At the r2SCAN + SOC level, CoFeZr$_{2}$ (Fm$\bar{3}$m, No. 225) shows a Zr orbital magnetic moment (spin quantization axis along a) of -0.011 μB, a Fe orbital magnetic moment (spin quantization axis along a) of 0.023 μB and a Co orbital magnetic moment (spin quantization axis along a) of 0.052 μB.

According to r2SCAN, Pb$_{2}$Pt (Fm$\bar{3}$m, No. 225) (cell parameters taken from PtIn$_{2}$) has a min. optical phonon freq. at Γ (imag. as negative) of 128.6 cm-1.